{"formula": "Fe₀.₀₆₂Ga₀.₉₃₈P", "sg": "F4̄3m", "case": "random substitutional alloy", "xc": "DFT (r2SCAN)", "mean atomic volume [Å³ per atom]": 20.2}
{"formula": "Pt₂NiCr", "sg": "Pmmm", "xc": "r2SCAN + SOC", "local orbital moment on Cr for spin quantisation along the c axis [Bohr magnetons]": 0.065, "Cr orbital magnetic moment (spin quantization axis along b) [Bohr magnetons]": 0.037}
{"formula": "AuIrTi₄", "sg": "P4/mmm", "xc": "DFT (r2SCAN)", "remark": "metallic, and in good metals electrons carry most of the heat", "electronic thermal conductivity from the Wiedemann–Franz law at 300 K [W m⁻¹ K⁻¹]": 15, "ratio of bulk to shear moduli (K/G)": 2.15, "longitudinal speed of sound [km/s]": 5.18, "S-wave velocity VS [km/s]": 2.78, "mean acoustic wave velocity [km/s]": 3.10, "characteristic Debye temperature Θ [K]": 365, "glass limit of κ_lat [W m⁻¹ K⁻¹]": 0.93}
{"formula": "ZnC₄N₂H₄I₂", "sg": "P2₁/m", "case": "hole-type charge carriers", "xc": "HSE06 + SOC", "thermopower at 300 K for a doping level of 1e+18 cm⁻³ [uV/K]": 690, "thermopower at 300 K for a doping level of 1e+19 cm⁻³ [uV/K]": 492, "thermopower at 300 K for a doping level of 1e+20 cm⁻³ [uV/K]": 294, "thermopower at 300 K for a doping level of 1e+21 cm⁻³ [uV/K]": 105}
{"formula": "GaNiSrGe₂", "sg": "I4mm", "case": "at the lattice parameters of SrNiSnGe₂", "xc": "DFT (r2SCAN)", "N(E) within ~0.2 eV of EF [states/eV per atom]": 0.346, "orientationally averaged unscreened plasma frequency [eV]": 4.110, "ωp (basal plane) [eV]": 3.926, "intraband plasma frequency ωp (E ∥ c) [eV]": 4.456, "product of resistivity and electron mean free path, averaged over directions [10⁻¹⁶ Ω m²]": 20.48, "ρλ perpendicular to the c-axis [10⁻¹⁶ Ω m²]": 22.46}
{"formula": "La2Pt4Ge3Bi", "sg": "P-4m2", "xc": "DFT (r2SCAN)", "mean atoms-in-molecules (AIM) basin volume for La [Å3]": 21.6, "mean atoms-in-molecules (AIM) basin volume for Pt [Å3]": 23.5, "mean atoms-in-molecules (AIM) basin volume for Ge [Å3]": 16.4, "mean atoms-in-molecules (AIM) basin volume for Bi [Å3]": 22.4}
{"formula": "Nb₂LaO₆", "sg": "Pmma", "xc": "r2SCAN, for the best-conducting or the mean polarisation", "lowest plasmon energy ħω_p (highest-conductivity or averaged polarization) [eV]": 1.67}
{"formula": "C₁₆H₁₇AlBrNS", "sg": "P1̄", "xc": "r2SCAN+rVV10", "mean atoms-in-molecules (AIM) basin volume for N [Å3]": 14.0, "mean atoms-in-molecules (AIM) basin volume for H [Å3]": 6.8, "mean atoms-in-molecules (AIM) basin volume for Al [Å3]": 4.8, "mean atoms-in-molecules (AIM) basin volume for C [Å3]": 11.4, "mean atoms-in-molecules (AIM) basin volume for S [Å3]": 25.4, "mean atoms-in-molecules (AIM) basin volume for Br [Å3]": 34.1}
{"formula": "SnSc₂Se", "sg": "Pmmn", "xc": "DFT (r2SCAN)", "Sc 3d contribution to N(EF) in states per eV per Sc atom": 0.38, "Sn 5s contribution to N(EF) in states per eV per Sn atom": 0.002, "Sn 5p contribution to N(EF) in states per eV per Sn atom": 0.23, "Se 4p contribution to N(EF) in states per eV per Se atom": 0.030}
{"formula": "Zn₄Pb₃CdSe₈", "sg": "P3m1", "xc": "r2SCAN+rVV10", "mean atomic volume [Å³ per atom]": 28.0}
{"formula": "FeZrSc", "sg": "C2/m", "xc": "DFT (r2SCAN)", "plasma frequency [eV]": 2.00, "√⟨v_F²⟩ [×10⁵ m/s]": 1.92, "figure of merit ρ0λ [×10⁻¹⁶ Ω m²]": 25.9, "ωp,min [eV]": 1.43, "ωp,max [eV]": 2.41, "resistivity–mean free path product along the best axis [×10⁻¹⁶ Ω m²]": 18.4}
{"formula": "ordered Mg₀.₂₅Cd₀.₂₅Zn₀.₅O", "sg": "I4̄m2", "case": "(100) face, t_film = 11.1 Å", "xc": "HSEsol", "calculated band-gap energy [eV]": 1.96}